Na₂BaIrO₄ (#119); PBEsol; cell volume (16 atoms) 244.1 Å³
Hf₂SnSiO₈ (#119); PBEsol; unit cell volume 285.9 Å³; number of formula units Z 2
TiRu2IrAl2 (Cmmm); PET-OMat-S (machine-learned potential); cell volume V 167.8 Å³; number of formula units Z 2
Li₇Ni₃ (#12); N12; conventional cell volume 256.9 Å³; number of atoms in the cell 20
rutile SnO2 (P42/mnm); PBE; unit cell volume (Z = 2) 75.71 Å³; volume per atom 12.62 Å³
Sr₂ZnPBi (#11); PBEsol; cell volume V (10 atoms) 299.4 Å³; volume per atom 29.94 Å³
CsFe₂F₇ (#26); r2SCAN+U; unit cell volume 310.4 Å³; number of formula units Z 2
Sc₃AsS₂ (#164); PBEsol; unit cell volume 107.7 Å³; number of atoms in the cell 6